Task: estimate the r2SCAN meta-GGA result for SnPtRh<sub>6</sub> (space group C2/m).
Answer: magnetic moment on the platinum atom 0.11 μB

Q: What does r²SCAN+rVV10 give for PuAcCs<sub>2</sub>S<sub>4</sub> (space group P2/m)?
A: The magnetic moment on the plutonium atom is 4.77 μB.

Task: estimate the r2SCAN meta-GGA result for Cu<sub>2</sub>C<sub>2</sub>N<sub>3</sub>H<sub>2</sub>Cl<sub>2</sub> (space group Imma).
Answer: magnetic moment on the chlorine atom 0.07 μB

Q: What does r2SCAN meta-GGA give for AgNi(SO4)2 (space group P-1)?
A: The magnetic moment on the silver atom is -0.46 μB and the magnetic moment on the nickel atom is 1.64 μB.

Task: estimate the r²SCAN+U result for CaGe<sub>2</sub>VO<sub>7</sub> (space group C2).
Answer: magnetic moment on the vanadium atom 0.81 μB

Task: estimate the r²SCAN+U result for MnCu<sub>4</sub>Cl<sub>6</sub>F (space group F-43m).
Answer: magnetic moment on the copper atom -0.18 μB and magnetic moment on the manganese atom 4.42 μB

Task: estimate the r2SCAN meta-GGA result for ZnIrNiTi (space group F-43m).
Answer: magnetic moment on the titanium atom 0.03 μB, magnetic moment on the nickel atom 0.27 μB and magnetic moment on the iridium atom 0.08 μB

Task: estimate the r2SCAN meta-GGA result for GdPb<sub>2</sub>SbO<sub>6</sub> (space group C2/m).
Answer: magnetic moment on the gadolinium atom 6.84 μB

Task: estimate the r2SCAN meta-GGA result for Al<sub>3</sub>TiHf<sub>2</sub> (space group P6<sub>3</sub>/mmc).
Answer: magnetic moment on the titanium atom 0.57 μB

Q: What does r2SCAN meta-GGA give for Fe<sub>2</sub>Sc<sub>7</sub>Te<sub>2</sub> (space group Imm2)?
A: The magnetic moment on the iron atom is 2.27 μB.

Task: estimate the r²SCAN+U result for VCu<sub>2</sub>Ra<sub>2</sub>F<sub>12</sub> (space group P-1).
Answer: magnetic moment on the copper atom 0.79 μB and magnetic moment on the vanadium atom -0.77 μB

Q: What does r2SCAN meta-GGA give for MnWVTi (space group F-43m)?
A: The magnetic moment on the titanium atom is -0.10 μB, the magnetic moment on the vanadium atom is 1.19 μB, the magnetic moment on the tungsten atom is -0.35 μB and the magnetic moment on the manganese atom is 1.01 μB.

Task: estimate the r2SCAN meta-GGA result for NbYSi (space group P4/nmm).
Answer: magnetic moment on the yttrium atom 0.22 μB and magnetic moment on the niobium atom 0.05 μB

Q: What does r²SCAN+U+rVV10 give for TlSrFeCl5 (space group C2/c)?
A: The magnetic moment on the iron atom is 3.52 μB.

Q: What does r2SCAN meta-GGA give for Sc<sub>3</sub>YCe<sub>2</sub>P<sub>6</sub> (space group C2/m)?
A: The magnetic moment on the cerium atom is 0.73 μB.

Task: estimate the r²SCAN+rVV10 result for Pu<sub>3</sub>Rb<sub>3</sub>SbSe<sub>8</sub> (space group R-3m).
Answer: magnetic moment on the plutonium atom 4.62 μB

Q: What does r²SCAN+rVV10 give for U<sub>2</sub>PaRb<sub>2</sub>S<sub>6</sub> (space group C2/m)?
A: The magnetic moment on the protactinium atom is 1.01 μB and the magnetic moment on the uranium atom is 2.48 μB.

Q: What does r²SCAN+U give for LaNpO2Cl2 (space group P4mm)?
A: The magnetic moment on the neptunium atom is 3.41 μB.

Q: What does r2SCAN meta-GGA give for CuLa (space group Cmcm)?
A: The magnetic moment on the lanthanum atom is 0.05 μB.

Q: What does r2SCAN meta-GGA give for ZnCoSr (space group Imma)?
A: The magnetic moment on the strontium atom is -0.10 μB, the magnetic moment on the cobalt atom is 1.70 μB and the magnetic moment on the zinc atom is -0.06 μB.

Task: estimate the r²SCAN+rVV10 result for Na3Cr2SbTe6 (space group C2/m).
Answer: magnetic moment on the chromium atom 3.22 μB and magnetic moment on the antimony atom 0.04 μB

Task: estimate the r2SCAN meta-GGA result for Ag<sub>6</sub>Ba<sub>4</sub>F<sub>19</sub> (space group I23).
Answer: magnetic moment on the silver atom 0.48 μB

Task: estimate the r2SCAN meta-GGA result for Co2Pd9Pt (space group P4/mmm).
Answer: magnetic moment on the cobalt atom 2.32 μB and magnetic moment on the platinum atom 0.22 μB

Task: estimate the r2SCAN meta-GGA result for MnCuSrSe<sub>3</sub> (space group P2<sub>1</sub>/m).
Answer: magnetic moment on the copper atom -0.08 μB and magnetic moment on the manganese atom 4.04 μB

Task: estimate the r²SCAN+U+rVV10 result for Tl2CrCl6 (space group Fm-3m).
Answer: magnetic moment on the thallium atom -0.09 μB, magnetic moment on the chromium atom 2.45 μB and magnetic moment on the chlorine atom -0.08 μB

Task: estimate the r2SCAN meta-GGA result for Pt<sub>6</sub>NiFe (space group P4/mmm).
Answer: magnetic moment on the iron atom 3.53 μB and magnetic moment on the nickel atom 0.91 μB

Q: What does r2SCAN meta-GGA give for Pt<sub>9</sub>Ni<sub>2</sub>Mo (space group P4/mmm)?
A: The magnetic moment on the molybdenum atom is 0.42 μB and the magnetic moment on the nickel atom is 1.19 μB.

Task: estimate the r2SCAN meta-GGA result for RhCa<sub>2</sub>F<sub>8</sub> (space group C2/m).
Answer: magnetic moment on the rhodium atom 0.55 μB

Task: estimate the r²SCAN+U result for VTa<sub>2</sub>CeO<sub>8</sub> (space group C2/m).
Answer: magnetic moment on the cerium atom 0.82 μB and magnetic moment on the vanadium atom 1.61 μB

Task: estimate the r2SCAN meta-GGA result for Ca<sub>4</sub>SiBi (space group C2/c).
Answer: magnetic moment on the bismuth atom 0.03 μB

Q: What does r2SCAN meta-GGA give for PtCo<sub>2</sub> (space group C2/m)?
A: The magnetic moment on the platinum atom is 0.36 μB.

Q: What does r2SCAN meta-GGA give for K5Np2F12 (space group C2/m)?
A: The magnetic moment on the neptunium atom is 3.03 μB.